First-principles data

Task: estimate the hybrid DFT (HSE06) result for CaGeF$_6$ (space group Fm$\bar{3}$m, No. 225).
Answer: calculated E$_g$^dir 8.82 eV

Task: estimate the hybrid DFT (HSE06) result for Cd4ZnSTe4 (space group R3m).
Answer: a 4.483 Å, c-axis lattice parameter 55.12 Å, volumetric mass density 5.492 g cm⁻³, average nearest-neighbor distance 2.699 Å, shortest bond length from Zn to its first coordination sphere 2.660 Å and distance from Zn to its farthest first-shell neighbor 2.712 Å

Task: estimate the DFT (r2SCAN) result for Ba$_2$AuIn$_3$ (space group Cm, No. 8) (at 8 GPa).
Answer: softest optical mode frequency at q = 0 (negative if unstable) 57.58 1/cm

Q: What does DFT (r2SCAN) give for MnIn2Cr2S6 (space group C2/m)?
A: The rigidity modulus is 38.5 GPa, the modulus of elasticity is 97.4 GPa, the transverse contraction ratio is 0.27, the volumetric mass density is 4.50 g cm⁻³, the bulk modulus under hydrostatic loading is 68.9 GPa and the elastic anisotropy (universal index) is 0.44.

Q: What does r2SCAN+rVV10 give for ScSe (100) [Fm$\bar{3}$m] covered by BaNb$_4$O$_6$ (001) [P4/mmm]?
A: The work of separation is 1.60 J m⁻², the shortest distance across the interface is 2.11 Å and the V$_{CPD}$ is 0.44 eV.

Q: What does DFT (r2SCAN) give for Tl$_2$W$_2$O$_7$ (space group P$\bar{1}$, No. 2)?
A: The volumetric mass density is 7.26 g cm⁻³, the formation energy with respect to competing phases is 61 meV per atom and the cohesive energy (E$_{coh}$) is 5.56 eV/atom.

Q: What does r2SCAN+rVV10 give for Ba$_6$RhAs$_2$Cl$_3$ (space group C2/m, No. 12)?
A: The electron effective mass m* is 3.20 m0.

Task: estimate the r2SCAN shifted to the HSE06 gap result for K$_4$BiPu$_3$O$_{12}$ (space group I4/mmm, No. 139).
Answer: refractive index extrapolated to infinite wavelength 2.42, high-frequency relative permittivity 5.85, n(589 nm) 2.72, birefringence in the long-wavelength limit 0.087, 589 nm birefringence 0.223 and lowest photon energy with direct absorption coefficient α$_{dir}$ ≥ 1 μm⁻¹ 1.80 eV

Q: What does DFT (r2SCAN) give for RbLu2CuSeS3 (space group Cmcm)?
A: The enthalpy of formation is -1.80 eV/atom.

Q: What does DFT (r2SCAN) give for RbPbIO$_6$ (space group P6$_3$22, No. 182) (remark: signs depend on the cell's orientation)?
A: The electrooptic constant r$_{41}$ is 0.74 pm/V.

Q: What does DFT-PBEsol give for wurtz-stannite MgCu$_2$SiSe$_4$ (+6.75% shear strain between [010] and [100]) (remark: doubtful)?
A: The ε(0) is 10.6.

Task: estimate the r2SCAN+SOC result for electron transport in monoclinic strontium zinc tungstate.
Answer: max. power factor/τ (T = 300 K) 16 ×10¹⁰ W/(m K² s), max. power factor/τ (T = 600 K) 22 ×10¹⁰ W/(m K² s) and max. power factor/τ (T = 900 K) 21 ×10¹⁰ W/(m K² s)

Q: What does r2SCAN+SOC give for ZrPd$_2$Ag (space group I4/mmm, No. 139)?
A: The volume is 16.7 A^3/atom.

Q: What does EAM (force field) give for MoPd (space group Pmma, No. 51)?
A: The volume is 16.4 A^3/atom.

Task: estimate the hybrid DFT (HSE06) result for ordered Si$_{0.5}$Ge$_{0.5}$ (space group P$\bar{4}$m2, No. 115) (+1.5% biaxial strain in the (100) plane, other dimensions held).
Answer: calculated E$_g$ 0.99 eV
In experiments on Si0.5Ge0.5 (alloy, amorphous), the optical gap is 1.45 eV (film, hydrogenated a-Si,Ge:H, about 50 at.% Ge, glow discharge, Tauc plot).

Task: estimate the r2SCAN+rVV10 shifted to the HSE06 gap result for AuBr2 (space group P-1).
Answer: refractive index n at 46° from [010] (λ = 589 nm) 1.36, refractive index at 589 nm in a direction 21° from the a axis 2.51 and refractive index n for 589 nm light polarised at 27° to the c axis 3.10